Calculated properties

r2SCAN+rVV10 gives Nb4MoSe9S (space group R3m) a S local moment of 0.03 μB.
r2SCAN gives BaSrCa2Pt (space group P4/mmm) a Ba local moment of 0.18 μB and a Pt local moment of 0.09 μB.
r2SCAN gives Ti$_{2}$FePdSb$_{2}$ (space group I$\bar{4}$2d, #122) a Ti local moment of -0.43 μB and a Fe local moment of 1.11 μB.
r2SCAN+U predicts that FeTi$_{3}$Sb$_{2}$(PO$_{4}$)$_{6}$ (space group R3, #146) has a Fe local moment of 3.40 μB.
r2SCAN gives Sr3RhN3 (space group P63/m) a Rh local moment of 0.19 μB and a N local moment of 0.09 μB.
r2SCAN+U predicts that Ca2NiNb2O8 (space group C2/c) has a Ni local moment of 1.72 μB.
r2SCAN+rVV10 gives Cr$_{3}$RhTe$_{8}$ (space group R$\bar{3}$m, #166) a Cr local moment of 2.92 μB.
r2SCAN+rVV10 predicts that CaEu$_{2}$I$_{6}$ (space group P$\bar{3}$1m, #162) has a Eu local moment of 6.93 μB.
r2SCAN+U gives In$_{2}$Nb$_{6}$VCl$_{18}$ (space group R$\bar{3}$, #148) a V local moment of 2.55 μB.
r2SCAN predicts that LaCrOS2 (space group Pnma) has a Cr local moment of 2.42 μB and an O local moment of 0.03 μB.
r2SCAN+U gives Rb$_{2}$CrU$_{3}$O$_{12}$ (space group R$\bar{3}$m, #166) a Cr local moment of 1.70 μB.
r2SCAN+rVV10 gives PaHSeCl (space group R3m, #160) a Pa local moment of 0.73 μB and a Se local moment of -0.04 μB.